Computed values

Task: estimate the HSE06 hybrid DFT result for PrCo2Si2 in I4/mmm (remark: other calculations of this phase find no net moment).
Answer: magnetic moment 2.00 μB/formula unit

Q: What does r2SCAN meta-GGA give for Zr2GaC in P63/mmc?
A: The net moment per formula unit is 0.00 μB.